DFT results

1. alpha-Cd3P2 (P42/nmc, No. 137): PBEsol unit cell volume 924.4 Å³, number of formula units Z 8, volume per atom 23.11 Å³
2. MnFe2CoNi8 (Pmm2, No. 25): PBE unit-cell volume 134.4 Å³, number of atoms in the cell 12
3. Bi2TeSe (P3m1, No. 156): SevenNet-0+D3(BJ) (machine-learned potential) volume of the unit cell 377.3 Å³, number of atoms in the cell 12
4. WIrPt2 (Pmmn, No. 59): r2SCAN cell volume (8 atoms) 119.9 Å³, volume per atom 14.99 Å³